Calculated properties

Formula; Symmetry; Method; Remark; Result
tetragonal MoWAl2; P4mm; DFT (r2SCAN); -; "unit cell volume 61.15 Å³; number of formula units Z 1; volume per atom 15.29 Å³"
orthorhombic AlZnIr; Fdd2; DFT (r2SCAN); -; unit cell volume (24 atoms) 328.8 Å³
monoclinic ZrSe2; P2_1/m; MACE-MPA-0 (machine-learned potential); -; unit cell volume (Z = 2) 143.8 Å³
orthorhombic Ta2SrO6; Cmcm; DFT (r2SCAN); -; "unit cell volume 513.7 Å³; number of formula units Z 4"
K2NaLiZn2Te4; C222; PET-OMAD-S (machine-learned potential); -; "unit cell volume 579.2 Å³; number of formula units Z 2; volume per atom 28.96 Å³"
V2Al; I4/mmm; DFT-PBEsol; -; "unit cell volume 82.91 Å³; number of atoms in the cell 6"
monoclinic Cd5Se4Te; C2/m; DFT-PBEsol; -; unit cell volume (20 atoms) 462.9 Å³
hexagonal Zn3AcN3; P6_3/m; hybrid DFT (HSE06); -; "unit cell volume 216.3 Å³; number of formula units Z 2; volume per atom 15.45 Å³"
rhombohedral MgGeN2; R-3m; PET-OMat-S (machine-learned potential); -; unit cell volume (hexagonal axes, Z = 3) 116.5 Å³
tetragonal FeMn4Ti5; P4/mmm; DFT (r2SCAN); -; "unit cell volume 137.0 Å³; number of atoms in the cell 10; volume per atom 13.70 Å³"
tetragonal Zn3P2; -; PET-OMAD-S+D3(BJ) (machine-learned potential); -; "unit cell volume 690.4 Å³; number of atoms in the cell 40; volume per atom 17.26 Å³"
B2Al4P5As; P3m1; hybrid DFT (HSE06); -; "unit cell volume 214.6 Å³; number of atoms in the cell 12"
HfTiPd4; P4/mmm; PET-OMat-S (machine-learned potential); -; "unit cell volume 98.18 Å³; number of formula units Z 1; volume per atom 16.36 Å³"
orthorhombic ZnTe; Pnma; DFT (r2SCAN); -; "unit cell volume (Z = 4) 236.2 Å³; volume per atom 29.52 Å³"
YOF; P21/m; DFT (r2SCAN); -; "unit cell volume 84.42 Å³; number of atoms in the cell 6; volume per atom 14.07 Å³"
monoclinic ZnSnTe2; Cm; DFT-PBE; -; "unit cell volume (Z = 2) 238.4 Å³; volume per atom 29.81 Å³"
tetragonal NbSr2O4; I4/mmm; r²SCAN+rVV10; -; "unit cell volume 202.6 Å³; number of atoms in the cell 14"
Co2Ni2GeTi; P4mm; MACE-MPA-0 (machine-learned potential); doubtful: it relaxed to a cell whose proportions differ from the given one's by over 8%; "unit cell volume (Z = 1) 75.50 Å³; volume per atom 12.58 Å³"
CsCu2Se3; C2/m; r²SCAN+rVV10; -; "unit cell volume (Z = 4) 652.1 Å³; volume per atom 27.17 Å³"
monoclinic GaIn3PAs3; Cm; PET-OMAD-S (machine-learned potential); -; unit cell volume (16 atoms) 417.5 Å³
hexagonal AgGdGe; P-62m; B3LYP; -; "unit cell volume 200.2 Å³; number of formula units Z 3"
CsCl-type IrAl; -; DFT-PBEsol; -; "unit cell volume 26.82 Å³; number of atoms in the cell 2"
tetragonal Al4FeSc2Si2; I4/mmm; HSEsol; -; unit cell volume (Z = 2) 290.2 Å³
NaGeSiN3; Cm; PET-OMAD-S (machine-learned potential); -; unit cell volume (24 atoms) 273.9 Å³